r2SCAN gives Rb2Si4O9 in P6_3/m an isochoric molar heat capacity at 50 K of 42 J/(mol K), an isochoric molar heat capacity at 100 K of 99 J/(mol K), an isochoric molar heat capacity at 200 K of 186 J/(mol K), an isochoric molar heat capacity at 298 K of 243 J/(mol K), an isochoric molar heat capacity at 600 K of 324 J/(mol K) and an isochoric molar heat capacity at 1000 K of 354 J/(mol K). In the lab, Rb2Si4O9 (phase not stated) shows a heat capacity of 64.742 cal/(mol K) (298 K).